r2SCAN predicts that O7 Pb2 Y2 in Fd-3m has a field gradient Vzz (Pb) of 28.9 ×10²¹ V/m², a field gradient's asymmetry (Pb) of 0.00, a field gradient Vzz (Y) of -6.83 ×10²¹ V/m² and a field gradient's asymmetry (Y) of 0.00. r2SCAN predicts that Mg1 Sn2 Y2 in P4/mbm has a field gradient Vzz (Sn) of 14.8 ×10²¹ V/m² and a field gradient's asymmetry (Sn) of 0.89. r2SCAN gives ordered Ba₀.₅Sr₀.₅Si in Amm2 a field gradient Vzz (Ba) of -1.84 ×10²¹ V/m², a field gradient's asymmetry (Ba) of 0.96, a quadrupole coupling size (Ba) of 10.5 MHz, a highest NQR line (Ba) of 5.99 MHz, a field gradient Vzz (Sr) of 2.78 ×10²¹ V/m² and a field gradient's asymmetry (Sr) of 0.62. r2SCAN gives Ge1 Mo1 Pt2 Si2 in Pmc2₁ a field gradient Vzz (Mo) of -4.15 ×10²¹ V/m², a field gradient's asymmetry (Mo) of 0.58, a quadrupole coupling size (Mo) of 2.21 MHz, a highest NQR line (Mo) of 0.626 MHz, a field gradient Vzz (Ge) of -10.2 ×10²¹ V/m² and a field gradient's asymmetry (Ge) of 0.87. r2SCAN+rVV10 predicts that As1 Na2 S4 Tl1 in Pmn2₁ has a field gradient Vzz (As) of -1.21 ×10²¹ V/m², a field gradient's asymmetry (As) of 0.20, a quadrupole coupling size (As) of 9.13 MHz and a highest NQR line (As) of 4.60 MHz. r2SCAN+U gives iron oxyfluoride in P2₁/c a field gradient Vzz (F) of -7.75 ×10²¹ V/m² and a field gradient's asymmetry (F) of 0.88. r2SCAN gives SrZrF6 in Cmme a field gradient Vzz (Sr) of 5.06 ×10²¹ V/m², a field gradient's asymmetry (Sr) of 0.33, a quadrupole coupling size (Sr) of 37.3 MHz, a highest NQR line (Sr) of 6.17 MHz, a field gradient Vzz (Zr) of 8.67 ×10²¹ V/m² and a field gradient's asymmetry (Zr) of 0.05. r2SCAN predicts that Ga2 Ge2 O8 Sr1 in P2₁/c has a field gradient Vzz (Sr) of 4.39 ×10²¹ V/m², a field gradient's asymmetry (Sr) of 0.92, a quadrupole coupling size (Sr) of 32.4 MHz and a highest NQR line (Sr) of 5.01 MHz. r2SCAN gives Cu4 Ge6 Zr3 in I4/mmm a field gradient Vzz (Cu) of -1.31 ×10²¹ V/m², a field gradient's asymmetry (Cu) of 0.45, a quadrupole coupling size (Cu) of 6.96 MHz and a highest NQR line (Cu) of 3.59 MHz. r2SCAN+rVV10 gives Hf2 S6 Te1 in C2/m a field gradient Vzz (Hf) of -1.76 ×10²¹ V/m², a field gradient's asymmetry (Hf) of 0.72, a quadrupole coupling size (Hf) of 143 MHz, a highest NQR line (Hf) of 29.0 MHz, a field gradient Vzz (Te) of 7.26 ×10²¹ V/m² and a field gradient's asymmetry (Te) of 0.26. r2SCAN+U gives O13 Sr2 Ti6 in C2/m a field gradient Vzz (Sr) of 5.78 ×10²¹ V/m², a field gradient's asymmetry (Sr) of 0.87, a quadrupole coupling size (Sr) of 42.6 MHz and a highest NQR line (Sr) of 6.64 MHz. r2SCAN gives Co5 La1 Zn7 in Imm2 a field gradient Vzz (La) of 9.60 ×10²¹ V/m², a field gradient's asymmetry (La) of 0.38, a quadrupole coupling size (La) of 47.8 MHz and a highest NQR line (La) of 10.1 MHz. r2SCAN predicts that Cu1 Li3 Na2 O4 in C2/m has a field gradient Vzz (Na) of -2.32 ×10²¹ V/m², a field gradient's asymmetry (Na) of 0.32, a quadrupole coupling size (Na) of 5.82 MHz, a highest NQR line (Na) of 2.96 MHz, a field gradient Vzz (Cu) of -7.90 ×10²¹ V/m² and a field gradient's asymmetry (Cu) of 0.03. r2SCAN predicts that Y2RhIrZn in Imm2 has a field gradient Vzz (Y) of -6.36 ×10²¹ V/m², a field gradient's asymmetry (Y) of 0.51, a field gradient Vzz (Rh) of -15.4 ×10²¹ V/m², a field gradient's asymmetry (Rh) of 0.81, a field gradient Vzz (Zn) of 10.4 ×10²¹ V/m² and a field gradient's asymmetry (Zn) of 0.43. r2SCAN predicts that Hf1 Sr1 Zn4 in P6/mmm has a field gradient Vzz (Sr) of -7.87 ×10²¹ V/m², a field gradient's asymmetry (Sr) of 0.00, a quadrupole coupling size (Sr) of 58.1 MHz, a highest NQR line (Sr) of 9.68 MHz, a field gradient Vzz (Hf) of 1.86 ×10²¹ V/m² and a field gradient's asymmetry (Hf) of 0.00. r2SCAN predicts that Mn1 Ta5 in Cmmm has a field gradient Vzz (Mn) of 2.33 ×10²¹ V/m², a field gradient's asymmetry (Mn) of 0.18, a quadrupole coupling size (Mn) of 18.6 MHz and a highest NQR line (Mn) of 5.54 MHz. r2SCAN gives Al4 Ca2 Ga3 Ge1 in P-4m2 a field gradient Vzz (Ca) of 0.64 ×10²¹ V/m², a field gradient's asymmetry (Ca) of 0.58, a quadrupole coupling size (Ca) of 0.627 MHz, a highest NQR line (Ca) of 0.130 MHz, a field gradient Vzz (Ge) of -7.86 ×10²¹ V/m² and a field gradient's asymmetry (Ge) of 0.00. r2SCAN gives orthorhombic dicalcium germanide a field gradient Vzz (Ge) of 1.12 ×10²¹ V/m², a field gradient's asymmetry (Ge) of 0.54, a quadrupole coupling size (Ge) of 5.30 MHz and a highest NQR line (Ge) of 0.862 MHz. r2SCAN gives Br1 La1 O4 S1 in C2/m a field gradient Vzz (La) of -4.10 ×10²¹ V/m², a field gradient's asymmetry (La) of 0.93, a quadrupole coupling size (La) of 20.4 MHz, a highest NQR line (La) of 3.97 MHz, a field gradient Vzz (S) of -1.92 ×10²¹ V/m² and a field gradient's asymmetry (S) of 0.93. r2SCAN gives Al1 V2 W1 in P4/mmm a field gradient Vzz (Al) of 1.11 ×10²¹ V/m², a field gradient's asymmetry (Al) of 0.00, a quadrupole coupling size (Al) of 3.92 MHz and a highest NQR line (Al) of 1.18 MHz. r2SCAN gives Ag1 Zn1 Zr2 in P4/mmm a field gradient Vzz (Zr) of -0.12 ×10²¹ V/m², a field gradient's asymmetry (Zr) of 0.00, a quadrupole coupling size (Zr) of 0.522 MHz, a highest NQR line (Zr) of 0.157 MHz, a field gradient Vzz (Ag) of -4.19 ×10²¹ V/m² and a field gradient's asymmetry (Ag) of 0.00. r2SCAN+U predicts that majindeite (Mg₂Mo₃O₈) has a field gradient Vzz (Mo) of -8.42 ×10²¹ V/m², a field gradient's asymmetry (Mo) of 0.48, a quadrupole coupling size (Mo) of 4.48 MHz and a highest NQR line (Mo) of 1.29 MHz. r2SCAN+U predicts that Sr2Co2O5 in P4/mmm has a field gradient Vzz (Sr) of -4.52 ×10²¹ V/m², a field gradient's asymmetry (Sr) of 0.82, a quadrupole coupling size (Sr) of 33.3 MHz and a highest NQR line (Sr) of 5.24 MHz. r2SCAN gives Bi1 Cu1 Pd2 in P4/mmm a field gradient Vzz (Pd) of 0.34 ×10²¹ V/m², a field gradient's asymmetry (Pd) of 0.00, a quadrupole coupling size (Pd) of 5.45 MHz, a highest NQR line (Pd) of 1.64 MHz, a field gradient Vzz (Cu) of 1.64 ×10²¹ V/m² and a field gradient's asymmetry (Cu) of 0.00. r2SCAN predicts that Ta2 V1 W5 in I4/mmm has a field gradient Vzz (Ta) of -2.72 ×10²¹ V/m², a field gradient's asymmetry (Ta) of 0.13, a quadrupole coupling size (Ta) of 208 MHz, a highest NQR line (Ta) of 44.6 MHz, a field gradient Vzz (V) of 0.58 ×10²¹ V/m² and a field gradient's asymmetry (V) of 0.00. r2SCAN predicts that Cu1 Sc3 Sn3 in C2/m has a field gradient Vzz (Cu) of 1.21 ×10²¹ V/m², a field gradient's asymmetry (Cu) of 0.40, a quadrupole coupling size (Cu) of 6.45 MHz and a highest NQR line (Cu) of 3.31 MHz. r2SCAN predicts that Be2 Ca1 H8 Mg1 in P-3 has a field gradient Vzz (Ca) of 0.069 ×10²¹ V/m², a field gradient's asymmetry (Ca) of 0.00, a quadrupole coupling size (Ca) of 0.068 MHz, a highest NQR line (Ca) of 0.015 MHz, a field gradient Vzz (Mg) of -1.09 ×10²¹ V/m² and a field gradient's asymmetry (Mg) of 0.00. r2SCAN gives In1 Ni4 Si1 in Pmc2₁ a field gradient Vzz (In) of 4.74 ×10²¹ V/m², a field gradient's asymmetry (In) of 0.14, a quadrupole coupling size (In) of 88.5 MHz, a highest NQR line (In) of 14.7 MHz, a field gradient Vzz (Si) of 3.22 ×10²¹ V/m² and a field gradient's asymmetry (Si) of 0.28. r2SCAN predicts that As4 Hf2 Pd4 Zr1 in Pm has a field gradient Vzz (Zr) of -3.08 ×10²¹ V/m², a field gradient's asymmetry (Zr) of 0.26, a quadrupole coupling size (Zr) of 13.1 MHz and a highest NQR line (Zr) of 3.88 MHz. r2SCAN predicts that YHfPd4Al2 in P-6m2 has a field gradient Vzz (Al) of 3.56 ×10²¹ V/m², a field gradient's asymmetry (Al) of 0.00, a quadrupole coupling size (Al) of 12.6 MHz and a highest NQR line (Al) of 3.78 MHz. r2SCAN gives Cu4 Ge1 P3 Sr2 in P-4m2 a field gradient Vzz (Sr) of 2.22 ×10²¹ V/m², a field gradient's asymmetry (Sr) of 0.61, a quadrupole coupling size (Sr) of 16.4 MHz, a highest NQR line (Sr) of 2.65 MHz, a field gradient Vzz (Ge) of -20.2 ×10²¹ V/m² and a field gradient's asymmetry (Ge) of 0.00. r2SCAN gives Cd1 O4 Rb2 Zn2 in C2/m a field gradient Vzz (Zn) of 6.62 ×10²¹ V/m², a field gradient's asymmetry (Zn) of 0.29, a quadrupole coupling size (Zn) of 19.5 MHz and a highest NQR line (Zn) of 5.76 MHz.